- hexagonal AuLa3S7Si (P63, hexagonal), (11-20) surface, top layer a half-occupied layer of Au2Si2S2, then S, from the bulk band edges: HSE06 hybrid DFT surface ionization energy 6.29 eV
- KClO3 (Pnma), (011) surface, ending in O over K, from the bulk band edges: r2SCAN meta-GGA surface ionization energy 6.88 eV